CHGNet 0.3.0 (machine-learned potential) run on MgCd3F8 (Pm-3m) finished: conventional cell volume (12 atoms) = 157.2 Å³
DFT (PBEsol) run on Al6N4AsP (Cm) finished: conventional cell volume = 317.2 Å³, number of formula units Z = 2, volume per atom = 13.22 Å³
r2SCAN meta-GGA run on Ge2Si3 (C2/c) finished: conventional cell volume (20 atoms) = 421.4 Å³, volume per atom = 21.07 Å³
PET-OMAD-S (machine-learned potential) run on LuMgAlC2 (P-4m2) finished: conventional cell volume (Z = 1) = 73.81 Å³
r2SCAN+rVV10 run on tetragonal KNaBa4As2O (I4/mcm) finished: conventional cell volume (Z = 4) = 1344 Å³, volume per atom = 37.32 Å³
r2SCAN meta-GGA run on orthorhombic Li2NiAl4 (Cmcm) finished: conventional cell volume = 424.5 Å³, number of atoms in the cell = 28, volume per atom = 15.16 Å³
SCAN+rVV10 run on orthorhombic SnO2 (Pnma) finished: conventional cell volume (12 atoms) = 138.2 Å³
PET-OMAD-S (machine-learned potential) run on CaMg14Zr (P-6m2) finished: conventional cell volume (16 atoms) = 371.3 Å³
r2SCAN meta-GGA run on TaNiRuZn (I-4m2) finished: conventional cell volume (Z = 2) = 109.9 Å³
DFT (PBEsol) run on tetragonal Zr2TiGa (P4/mmm) finished: conventional cell volume (4 atoms) = 73.76 Å³, volume per atom = 18.44 Å³
DFT (PBE) run on cubic CsAlO2 (Fd-3m) finished: conventional cell volume = 558.3 Å³, number of atoms in the cell = 32
r2SCAN+rVV10 run on rhombohedral K4MgCl6 (R-3c) finished: conventional cell volume (hexagonal axes) = 1787 Å³, number of atoms in the cell = 66
SevenNet-l3i5+D3(BJ) (machine-learned potential) run on rhombohedral Mg2TiSiO6 (R3) finished: conventional cell volume (hexagonal axes) = 287.2 Å³, number of atoms in the cell = 30
vdW-DF-cx run on cubic Y6Tl2SiC (Fm-3m) finished: conventional cell volume = 1057 Å³, number of formula units Z = 4
r2SCAN meta-GGA run on Ba2Sc8Mg3Ir5 (I4/mmm) finished: conventional cell volume (36 atoms) = 822.2 Å³
r2SCAN meta-GGA run on Sn2PbSi (P-6m2) finished: conventional cell volume = 259.7 Å³, number of formula units Z = 2